Computed values

La6MgGa [I4/mmm, No. 139] was studied in r2SCAN, where its ρλ along the worst axis equals 70.5 ×10⁻¹⁶ Ω m².
ordered BaMg0.8Zn0.2 [P4/mmm, No. 123] was studied in r2SCAN, where its ρλ along the worst axis equals 24.2 ×10⁻¹⁶ Ω m².
Au3Zn8 [C2/m, No. 12] was studied in r2SCAN, where its ρλ along the worst axis equals 17.0 ×10⁻¹⁶ Ω m².
Within r2SCAN, Rh5Sn3 [Pbam, No. 55] is found to have a ρλ along the worst axis of 24.8 ×10⁻¹⁶ Ω m².
Sc3CoAg [Fmmm, No. 69] was studied in r2SCAN, where its ρλ along the worst axis equals 31.5 ×10⁻¹⁶ Ω m².
Within r2SCAN, LaCeSi3 [Cmcm, No. 63] is found to have a ρλ along the worst axis of 46.2 ×10⁻¹⁶ Ω m².
Within r2SCAN, FeNiAu [Imm2] is found to have a ρλ along the worst axis of 10.8 ×10⁻¹⁶ Ω m² and a current spin polarization of 76 %.
Ba6TeSe3Cl2 [C2/m, No. 12] was studied in r²SCAN+rVV10, where its ρλ along the worst axis equals 36.1 ×10⁻¹⁶ Ω m².
Sc5TiN6 [C2/m, No. 12] was studied in r2SCAN, where its ρλ along the worst axis equals 23.3 ×10⁻¹⁶ Ω m².
Within r2SCAN, Sr3AgZn3 [C2/m, No. 12] is found to have a ρλ along the worst axis of 46.4 ×10⁻¹⁶ Ω m².
Within r2SCAN, BaSr7Ca5 [Imm2, No. 44] is found to have a ρλ along the worst axis of 103 ×10⁻¹⁶ Ω m² and a current spin polarization of 8 %.
Within r2SCAN, Ca6Ag5Sn [Immm, No. 71] is found to have a ρλ along the worst axis of 19.8 ×10⁻¹⁶ Ω m².
ScMgPt6 [P4/mmm, No. 123] was studied in r2SCAN, where its ρλ along the worst axis equals 9.36 ×10⁻¹⁶ Ω m².
Within r2SCAN, Y2IrSn2 [C2/m, No. 12] is found to have a ρλ along the worst axis of 40.0 ×10⁻¹⁶ Ω m².
Ba2Zn2SnSi [P-6m2, No. 187] was studied in r2SCAN, where its ρλ along the worst axis equals 142 ×10⁻¹⁶ Ω m².
Within r2SCAN, V4SiSb2 [I4/mcm, No. 140] is found to have a ρλ along the worst axis of 41.8 ×10⁻¹⁶ Ω m².